| Formula | Symmetry | System | Functional | Linear specific heat coefficient γ [mJ/(mol K²)] |
|---|---|---|---|---|
| SrRuGa intermetallic | P4/nmm | (1 0 1) surface, 3.8 Å slab | PBEsol+DMFT | 4.113 |
| iron gallium silicide (Fe6GaSi) | P-6m2 | - | PBEsol+DMFT | 193.92 |
| MoTiTe4 | P2/m | - | PBEsol+DMFT | 15.030 |
| palladium indium tin antimonide (Pd3InSn2Sb6) | R-3 | - | PBEsol+DMFT | 13.12 |
| PdAgO2 | Pmmm | +2% biaxial strain in the (001) plane | PBEsol+DMFT | 3.520 |
| RhPdO2 | R-3m | - | PBEsol+DMFT | 1.880 |
| magnesium rhodium nickel antimonide (Mg2RhNiSb2) | Ibam | (0 1 0) surface, 6.2 Å slab | PBEsol+DMFT | 18.726 |
| ZrCo2As2 | P-3m1 | on the lattice of ZrCo2P2 | PBEsol+DMFT | 14.675 |
| Co2Ir2NiAg intermetallic | Amm2 | - | PBEsol+DMFT | 48.060 |
| iron telluride (Fe5Te4) | I4/m | - | PBEsol+DMFT | 207.72 |
| yttrium nickel phosphide (YNiP2) | I-4m2 | (1 0 0) surface, 5.7 Å slab | PBEsol+DMFT | 8.692 |
| RuIrCuAl intermetallic | P4mm | (1 1 0) surface, 10.1 Å slab | PBEsol+DMFT | 7.908 |